Task: estimate the DFT-r2SCAN result for La2Cu2Ga3 (space group Cmcm).
Answer: energy above hull (E_hull) 86 meV atom⁻¹, E_coh per atom 3.95 eV per atom, DOS at EF 0.78 per eV per atom, bare electronic specific heat coefficient γ 12.88 mJ/(mol K²) and crystallographic density Dx 6.95 g/cc

Task: estimate the DFT-r2SCAN result for CaPdGaGe2 (space group I-4m2).
Answer: energy above hull (E_hull) 54 meV atom⁻¹, E_coh per atom 3.90 eV per atom, DOS at EF 0.26 per eV per atom, bare electronic specific heat coefficient γ 3.05 mJ/(mol K²) and crystallographic density Dx 6.32 g/cc

Task: estimate the PBEsol+DMFT result for the (110) surface of TiTaWAl (space group P4mm) (4.6 Å film).
Answer: electronic heat capacity coefficient 9.556 mJ/(mol K²)

Task: estimate the DFT-r2SCAN result for Ir8Pd (space group I4/mmm).
Answer: energy above hull (E_hull) 51 meV atom⁻¹, E_coh per atom 6.74 eV per atom, DOS at EF 1.03 per eV per atom, bare electronic specific heat coefficient γ 21.78 mJ/(mol K²), crystallographic density Dx 21.26 g/cc and heat of formation with spin-orbit effects included 0.045 eV per atom

Q: What does PBEsol+DMFT give for WNi2 (space group Immm)?
A: The electronic heat capacity coefficient is 5.025 mJ/(mol K²).

Task: estimate the r2SCAN+rVV10 result for glassy tin gallium silicon zinc oxide (Ga/(Sn+Ga+Si+Zn) = 0.27, Si/(Sn+Ga+Si+Zn) = 0.12, Zn/(Sn+Ga+Si+Zn) = 0.1) (remark: a learned potential made the glass).
Answer: vibrational entropy (300 K) 2.27 k_B per atom and zero-point energy (ZPE) 73.3 meV atom⁻¹

Task: estimate the DFT-r2SCAN result for Y2RhSnSi (space group C2/m).
Answer: energy above hull (E_hull) 45 meV atom⁻¹, E_coh per atom 5.31 eV per atom, DOS at EF 0.52 per eV per atom, bare electronic specific heat coefficient γ 6.10 mJ/(mol K²), crystallographic density Dx 6.52 g/cc and heat of formation with spin-orbit effects included -0.991 eV per atom

Task: estimate the DFT-r2SCAN result for Ca2CuGa2 (space group C2/m).
Answer: energy above hull (E_hull) 20 meV atom⁻¹, E_coh per atom 3.17 eV per atom, DOS at EF 0.49 per eV per atom, bare electronic specific heat coefficient γ 5.75 mJ/(mol K²) and crystallographic density Dx 4.27 g/cc

Task: estimate the DFT-r2SCAN result for Zr6IrIn2 (space group P-62m).
Answer: energy above hull (E_hull) 15 meV atom⁻¹, E_coh per atom 5.59 eV per atom, DOS at EF 1.05 per eV per atom, bare electronic specific heat coefficient γ 22.14 mJ/(mol K²), crystallographic density Dx 8.07 g/cc and heat of formation with spin-orbit effects included -0.477 eV per atom

Task: estimate the r2SCAN+rVV10 result for Ta2VTe2Se4 (space group P3m1).
Answer: energy above hull (E_hull) 73 meV atom⁻¹, E_coh per atom 4.90 eV per atom, DOS at EF 0.32 per eV per atom, bare electronic specific heat coefficient γ 6.75 mJ/(mol K²), crystallographic density Dx 7.50 g/cc and heat of formation with spin-orbit effects included -0.741 eV per atom

Q: What does r2SCAN, harmonic give for Ni3PtZn4 (space group P4/mmm)?
A: The ratio of upper to lower edge energy of the lowest-energy phonon gap with the r2SCAN meta-GGA (taken as 1 if gapless) is 1, the vibrational zero-point energy at the r²SCAN level is 31.5 meV atom⁻¹ and the r2SCAN vibrational entropy at 298 K is 260.0 J/(mol K).

Task: estimate the DFT-r2SCAN result for Ba3Mg2 (space group P4/mmm).
Answer: energy above hull (E_hull) 16 meV atom⁻¹, E_coh per atom 1.95 eV per atom, DOS at EF 0.87 per eV per atom, bare electronic specific heat coefficient γ 10.25 mJ/(mol K²) and crystallographic density Dx 3.24 g/cc